Computed values

Within r2SCAN meta-GGA, the (001) surface of Nb2RuPdSn2 (I-42d) (ending in half a plane of RuPd over Nb2Sn2) is found to have a mean E_surf of 2.08 J/m^2 and a directionally averaged mean tensile surface stress f of 2.0 N/m.
Within r2SCAN+U+rVV10, Cu2FeCl6 (P-1) is found to have an energy offset ΔE to the next same-spin valence band of 0.08 eV.
YAgSnS4 (Imma) was studied in r2SCAN meta-GGA, where its Ag–S nearest-neighbor distance equals 2.53 Å, its Sn–S nearest-neighbor distance equals 2.56 Å and its Y–S nearest-neighbor distance equals 2.72 Å.
Within r2SCAN+rVV10, a (010)-oriented surface of iodosyl trifluoride (IOF3) (P2_12_12_1) (top layer F, then F, I and O, from the bulk band edges) is found to have a valence band maximum below the vacuum level of 8.30 eV.
Within r2SCAN meta-GGA, ZrVC (C2/m) is found to have a ⟨d⟩ from the V site to its 3 NNs of 2.029 Å.
an YIr2(100)/CoAsS(010) stack was studied in r2SCAN+rVV10 (remark: this method failed a lab check: work of separation), where its ideal work of separation (W_sep) equals 2.58 J/m^2.
Within r2SCAN+rVV10 with HSE06 band edges, AlGaAs2(100) [zincblende (110)] contacted by Ag(110) (remark: this method failed a lab check: a barrier's change between two metals on one substrate) is found to have a φBn of 1.03 eV and a φBp of 0.72 eV.
Within r2SCAN+U, Li3Co2FeO6 (C2/m) is found to have a compression modulus of 157 GPa.
CaFe2Sb2(PO4)6 (R-3) was studied in r2SCAN+U and HSE06, where its wavenumber ν̃ of the most intense IR line equals 997 cm⁻¹, its IIR of the strongest band equals 6859 km/mol, its sum of infrared (IR) band intensities equals 32036 km/mol and its highest longitudinal-optic (LO) polar mode frequency equals 1300 cm⁻¹.
Ta3V2Ga3 (P6_3/mcm) was studied in r2SCAN meta-GGA, where its first-neighbor distance r(V–V) equals 2.52 Å, its V–Ga nearest-neighbor distance equals 2.61 Å and its Ta–Ga nearest-neighbor distance equals 2.67 Å.
Within r2SCAN meta-GGA, Fe2IrB (Cmcm) is found to have an unsigned on-site spin magnetic moment (Fe, w/ SOC) of 2.63 μ_B, an unsigned on-site spin magnetic moment (Ir, w/ SOC) of 0.43 μ_B, an unsigned on-site spin magnetic moment (B, w/ SOC) of 0.15 μ_B and a net spin moment μS from a spin-orbit calculation of 5.58 μB per formula unit.
Within r2SCAN meta-GGA, tetragonal MnFeAs (P4/nmm) is found to have a logarithmic volume derivative of the magnetic moment of 0.62 and a bulk modulus under hydrostatic loading of 94.6 GPa.
Te in place of Ge or Si at the interface of Si0.5Ge0.5 on Ge(001) (1.55×10¹⁴ per cm²) was studied in HSE06 hybrid DFT (remark: the alloy is an ordered stand-in), where its ΔE vs. main interface site (Ge site, Ge interior) equals 0.19 eV, its site energy w.r.t. the main interface site (substituting for Ge, 1st Si0.5Ge0.5 atomic layer) equals 0.00 eV, its ΔE (substituting for Ge in Si0.5Ge0.5 atomic layer 2, relative to the main interface site) equals 0.01 eV and its substitutional impurity energy on the germanium site in the bulk region of Si0.5Ge0.5, referenced to the principal interface site equals -0.07 eV.
Within r2SCAN meta-GGA, VMoRuPt (Pmmm) is found to have an electric field gradient (EFG) Vzz at vanadium nuclei of 1.74 ×10²¹ V/m², an EFG asymmetry (V) of 0.53, a V quadrupolar coupling magnitude of 2.19 MHz, a highest nuclear quadrupole resonance frequency of vanadium of 0.456 MHz and an electric field gradient (EFG) Vzz at molybdenum nuclei of -1.23 ×10²¹ V/m².
Within HSE06+SOC, HgCd3Se4 (P-43m) is found to have an undoped electrical conductivity over relaxation time at 600 K of 0.00044 ×10¹⁸ per Ω m s and an undoped electrical conductivity over relaxation time at 900 K of 0.017 ×10¹⁸ per Ω m s.
Within r2SCAN meta-GGA, MgNi3As2 (C2/m) is found to have a Drude plasma frequency of 2.52 eV, an rms band velocity at the Fermi level of 2.75 ×10⁵ m/s, an interconnect figure of merit ρλ of 23.4 ×10⁻¹⁶ Ω m², a lowest Drude plasma frequency of 2.05 eV, a max. plasma freq. of 3.06 eV and a ρλ product along the best axis of 17.1 ×10⁻¹⁶ Ω m².
MgIn2HfO6 (R3) was studied in N12-SX, where its calculated maximum gap around the Fermi energy equals 4.356 eV and its calculated electronic gap between occupied and empty levels equals 4.356 eV.
PtCoO2 deposited on 3C-SiC(110) was studied in r2SCAN with HSE06 band edges (remark: this method failed its lab check), where its φBn equals 0.23 eV and its φBp equals 1.99 eV.
Pd6GaSn (P4/mmm) was studied in r2SCAN meta-GGA, where its elastic stiffness C11 equals 203 GPa, its elastic stiffness C12 equals 152 GPa, its elastic stiffness C13 equals 158 GPa, its elastic stiffness C33 equals 200 GPa, its elastic stiffness C44 equals 72.8 GPa and its elastic stiffness C66 equals 67.9 GPa.
Within r2SCAN meta-GGA, CaIr2Ga9 (P6/mmm) is found to have an absorptive part of the interband relative permittivity at 3 eV of 22 and an absorptive part of the interband relative permittivity at 5 eV of 7.7.
La2Al2Se (R-3m) was studied in r2SCAN+rVV10, where its 4p-projected electron count per Se site in the occupied bands equals 4.4 and its centre of gravity of the occupied Se 4p states with respect to the Fermi energy equals -3.95 eV.
Within HSE06 hybrid DFT, TiSnO4 (P-421m) is found to have an optical dielectric constant of 4.84, a wavenumber of the lowest optical phonon at the Γ point of 84 cm⁻¹ and a highest phonon frequency at Γ with the non-analytical term correction of 805 cm⁻¹.
CuZn(SO4)2 (C2/m) was studied in r2SCAN meta-GGA (remark: has imaginary modes), where its softest phonon mode frequency (negative if unstable) equals -47 cm⁻¹, its ω_max equals 1237 cm⁻¹ and its highest zone-center longitudinal optical phonon frequency equals 1237 cm⁻¹.
Within PET-OMat, harmonic, on a structure that the potential relaxed and DFT didn't, CuSc2O4 (P4/ncc) is found to have a MLIP-predicted lowest ω_opt(Γ) (< 0 if imaginary) of 113 cm⁻¹, a highest Γ-point phonon frequency without LO-TO splitting (machine-learning potential) of 605 cm⁻¹, a minimum phonon frequency over cell-doubling q-points with a machine-learned interatomic potential (negative values denote imaginary frequencies) of 77 cm⁻¹, a frequency of the most unstable phonon mode with a machine-learned interatomic potential (negative, or 0 if all modes are stable) of 0 cm⁻¹, a highest phonon wavenumber calculated with a machine-learning force field of 606 cm⁻¹ and a first moment of the normalised phonon DOS from a machine-learned potential of 335 cm⁻¹.